Calculated properties

Task: estimate the r2SCAN meta-GGA result for SrIrGe2Si (space group I4mm, tetragonal).
Answer: Ge NQCC (absolute value) 74.6 MHz, maximum germanium nuclear quadrupole resonance (NQR) frequency 12.4 MHz, electric field gradient V_zz at Si -4.29 ×10²¹ V/m² and (V_xx − V_yy)/V_zz at the Si site 0.00

Task: estimate the r²SCAN+rVV10 and r²SCAN result for BaPdTe (space group I41md, tetragonal) (remark: signs depend on the cell's orientation).
Answer: piezoelectric matrix element d15 (strain-charge form) 11.7 pC/N, piezoelectric matrix element d31 (strain-charge form) 3.5 pC/N and piezoelectric matrix element d33 (strain-charge form) -6.3 pC/N

Q: What does r²SCAN+U give for NaCu2SnF8 (space group Cmmm, orthorhombic)?
A: The copper 3d occupation number per atom is 9.5, the normalized first moment of the occupied Cu 3d projected density of states about E_F is -2.81 eV, the tin 5s occupation number per atom is 0.5, the normalized first moment of the occupied Sn 5s projected density of states about E_F is -10.01 eV, the tin 5p occupation number per atom is 0.7 and the normalized first moment of the occupied Sn 5p projected density of states about E_F is -7.63 eV.

Task: estimate the HSE06 hybrid DFT result for a substitutional P impurity at the O site in La0.4O0.6 glass (⟨…⟩ over sites) (remark: this method failed its lab check; a learned potential made the glass).
Answer: trap level E_t − E_v (0/+1) 3.21 eV, trap depth E_c − E_t (0/+1) 1.60 eV, trap level E_t − E_v (-1/0) 2.27 eV, trap depth E_c − E_t (-1/0) 2.54 eV, trap level E_t − E_v (-1/+1) 2.74 eV and trap depth E_c − E_t (-1/+1) 2.07 eV